Calculated properties

We ran DFT-r2SCAN on the Mn-Nb-Ga compound Mn2NbGa [Fm-3m, no. 225] and found that its formation energy is -0.19 eV atom⁻¹.
When Hf2OSe [P63/mmc, no. 194] is calculated with SCAN (remark: doubtful: it includes the strain energy of another functional's geometry), the formation energy is -1.61 eV atom⁻¹.
We ran MACE-MPA-0+D3(BJ) (machine-learned potential) on Sr2BiSbO6 [R3, no. 146] and found that its formation energy is -2.30 eV atom⁻¹.
When VNbAs2P2 [Cm] is calculated with DFT-PBEsol, the formation energy is -0.60 eV atom⁻¹.
When AgMg2AlTe4 (silver magnesium aluminum telluride) [I-42m, no. 121] is calculated with HSEsol, the formation energy is -0.74 eV atom⁻¹.
When LiNiGaF6 (lithium nickel gallium fluoride) [P42nm, no. 102] is calculated with r²SCAN+U, the formation energy is -2.80 eV atom⁻¹.
When LiAgB2S4 [I-4, no. 82] is calculated with DFT (LDA), the formation energy is -0.66 eV atom⁻¹.
We ran r²SCANh on cubic CsPbCl3 [Pm-3m] and found that its formation energy is -1.77 eV atom⁻¹.
When CaW2O2(PO4)2 [Fddd, no. 70] is calculated with r²SCAN+U, the formation energy is -2.49 eV atom⁻¹.
When Na2PtCl2F4 [C2/m, no. 12] is calculated with DFT-r2SCAN, the formation energy is -1.93 eV atom⁻¹.
When Cd3AsCl3 [Pm, no. 6] is calculated with PET-OMat-S (machine-learned potential), the formation energy is -0.85 eV atom⁻¹.
We ran DFT-r2SCAN on La2Pt3CuZn4 [P-4m2] and found that its formation energy is -0.74 eV atom⁻¹.
When LuScTa2N4O2 [Fmm2] is calculated with MACE-MPA-0+D3(BJ) (machine-learned potential), the formation energy is -1.91 eV atom⁻¹.
When CsTl2I3 (cesium thallium iodide) [P-3m1, no. 164] is calculated with DFT (LDA), the formation energy is -1.37 eV atom⁻¹.
We ran DFT-PBEsol on Ga4BNP4 [Cm, no. 8] and found that its formation energy is -0.29 eV atom⁻¹.
When PdSe (palladium(II) selenide) [P42/mbc, no. 135] is calculated with DFT (LDA), the formation energy is -0.33 eV atom⁻¹.